First-principles data

r²SCAN run on Cu2AuAsS4 (space group I-42m) finished: interband ε2 (0.5 eV) = 4.2, interband ε2 (0.75 eV) = 6.6, interband ε2 (1 eV) = 19, interband ε2 (1.25 eV) = 14, interband ε2 (1.5 eV) = 6.1, interband ε2 (2 eV) = 4.6
r²SCAN run on MgZn2F6 (space group P-31m) finished: formation energy = -2.97 eV per atom
r²SCAN run on ThCo5 (space group P6/mmm) finished: site moments (Th) = -0.31 μB
RPA+ on HSE06's orbitals run on diamond-cubic carbon, Co diffusing interstitially, neutral charge state, unpaired electrons: 1 finished: migration barrier (in all three dimensions) = 0.43 eV